Within DFT-r2SCAN, RuCsClO₆ [P-1] is found to have a volume of the conventional unit cell (Z = 4) of 690.5 Å³ and a volume per atom of 19.18 Å³.